Calculated properties

The Al_Hg defect in a sheet of HgO4S (1-in-4 replacement) was studied in DFT-PBE, where its substitution energy E_sub equals -5.5 eV.
RbSnS4 in P21/c was studied in r²SCAN+rVV10, where its net magnetic moment μ equals 0.0 μB/atom.